Calculated properties

## diiron carbide (space group I4/mcm, #140), at 12 GPa
r²SCAN results
magnetic moment per atom: 1.4 Bohr magnetons per atom
experiment: Fe2C (ε) at ambient pressure: saturation moment per atom 1.15 μB

## Ba2BN2Br (space group R-3m, #166)
r2SCAN+rVV10 results
per-atom electron population of the occupied Br(4p) states: 5.7
bromine 4p band centre (filled states only, valence band top at zero): -3.26 eV

## In3P2As (space group I-4m2, #119)
LDA results
calculated electronic band gap: 0.3 eV

## Ga2In2AsP3 (space group R3m, #160), at 2 GPa
SevenNet-0 (machine-learned potential) results
lowest ω_opt(Γ) (< 0 if imaginary): 21.26 cm^-1